DFT results

According to r2SCAN shifted to the HSE06 gap, Ag2HfTeO6 [R3, no. 146] has a theoretical onset above band gap of 0.53 eV, an onset of direct absorption at 10 per μm of 4.03 eV, a direct absorption at 589 nm of 0.00 per μm and an efficiency of an ideal solar cell 0.5 μm thick by direct absorption of 8.9 %.
At the r2SCAN shifted to the HSE06 gap level, ZnGeP2 [P-4m2] shows a theoretical onset above band gap of 0.32 eV, an onset of direct absorption at 10 per μm of 2.19 eV, a direct absorption at 589 nm of 7.5 per μm and an efficiency of an ideal solar cell 0.5 μm thick by direct absorption of 22.7 %.